Simulation summary

Na2MgGeO4 (Pc) by derived from HSE06, and from the study of self-trapping (r2SCAN, with the carrier's self-interaction removed), with any spin-orbit correction => calculated band gap (including any spin-orbit correction) minus the self-trapped hole level depth 3.17 eV
Sc4BS3 (Cmmm) by r2SCAN => density ρ 3.47 g/cm^3, energy relative to competing phases 21 meV per atom, cohesive energy of the solid 5.68 eV/atom, total DOS at the Fermi energy 0.23 per eV per atom
potassium niobium bromide K2Nb3Br9 (C2/m) by r2SCAN+rVV10 => average volume per atom 28.9 Å³/atom
Sc-Mg-Rh compound Sc3MgRh2 (P4/mmm), (101) facet, terminated by a half-occupied layer of ScMg, with Sc beneath by r2SCAN => work function Φ 3.39 eV